DFT results

When BiCaCsBr6 (space group P-31c, No. 163) is calculated with DFT-r2SCAN, the conventional cell volume (18 atoms) is 779.7 Å³ and the volume per atom is 43.32 Å³.
When ZrN (space group P63/mmc) is calculated with WC, the unit cell volume (Z = 2) is 47.66 Å³.
We ran DFT-r2SCAN on Cu2La2Ba2Se3S3 (space group Pm, No. 6) and found that its volume of the conventional unit cell is 335.1 Å³ and its number of formula units Z is 1.
When ordered RbCuTe0.5Se0.5 (space group Amm2, No. 38) is calculated with MACE-MPA-0 (machine-learned potential), the unit cell volume is 436.8 Å³ and the number of atoms in the cell is 12.
When GdZn2 (space group Imma) is calculated with DFT-r2SCAN, the conventional cell volume (Z = 4) is 241.4 Å³.
We ran r²SCAN+SOC on Sn3Ga3Ag2 (space group C222, No. 21) and found that its volume of the unit cell (16 atoms) is 341.2 Å³.
We ran DFT-r2SCAN on Ba4Pt (space group Pm-3m) (remark: doubtful) and found that its unit cell volume (5 atoms) is 259.1 Å³.
When RuLaBa2O6 (space group P-1, No. 2) is calculated with r²SCAN+rVV10 (remark: not the ground state), the unit-cell volume is 155.2 Å³, the number of formula units Z is 1 and the volume per atom is 15.52 Å³.
We ran rVV10 on ZrSnS2Se2 (space group P-3m1) and found that its cell volume V (6 atoms) is 148.2 Å³ and its volume per atom is 24.70 Å³.
We ran HSEsol on Au2TlCsBr6 (space group I-4m2, No. 119) and found that its unit cell volume is 652.2 Å³, its number of atoms in the cell is 20 and its volume per atom is 32.61 Å³.
When Ta2LiKO6 (space group R32, No. 155) is calculated with MACE-MPA-0 (machine-learned potential), the cell volume (hexagonal axes) is 372.1 Å³, the number of formula units Z is 3 and the volume per atom is 12.40 Å³.
When TaW4Mo5 (space group P4/mmm) is calculated with DFT-PBEsol, the cell volume is 156.7 Å³, the number of atoms in the cell is 10 and the volume per atom is 15.67 Å³.
We ran WC on KCs (space group Pm-3m, No. 221) and found that its volume of the conventional unit cell is 183.2 Å³, its number of formula units Z is 1 and its volume per atom is 91.59 Å³.
We ran DFT-r2SCAN on Y2Gd2O4TeF2 (space group P21/c, No. 14) and found that its conventional cell volume is 367.8 Å³ and its number of atoms in the cell is 22.
When Lu31AlO64 (space group Cm, No. 8) is calculated with DFT-r2SCAN, the cell volume V (Z = 2) is 2304 Å³.
We ran DFT-PBEsol on Mo7HfN12 (space group Cm, No. 8) and found that its conventional cell volume is 444.0 Å³ and its number of formula units Z is 2.
We ran DFT-PBEsol on MnTe (space group I-4m2) and found that its volume of the conventional unit cell (Z = 2) is 115.8 Å³.
We ran DFT-PBE on PbGeSSe (space group R3m) and found that its unit cell volume (hexagonal axes) is 303.2 Å³, its number of atoms in the cell is 12 and its volume per atom is 25.27 Å³.
We ran DFT-r2SCAN on AgNaBr2 (space group P4/mmm, No. 123) and found that its unit cell volume (4 atoms) is 100.1 Å³.
When CaOs3P3 (space group Fmmm) is calculated with r²SCAN+rVV10, the unit cell volume is 931.8 Å³ and the number of atoms in the cell is 56.
We ran DFT-PBEsol on SbB4N5 (space group I-4, No. 82) and found that its volume of the conventional unit cell is 152.5 Å³ and its number of formula units Z is 2.
We ran DFT (LDA) on AgGaTeSe (space group I212121) and found that its unit cell volume is 417.6 Å³ and its number of atoms in the cell is 16.
We ran PET-OMat-S (machine-learned potential) on Fe2Mg (space group P63/mmc, No. 194) and found that its unit cell volume is 165.8 Å³ and its number of formula units Z is 4.
We ran r²SCAN+rVV10 on K2TlInTe4 (space group I-42m) and found that its unit cell volume (Z = 2) is 545.8 Å³ and its volume per atom is 34.11 Å³.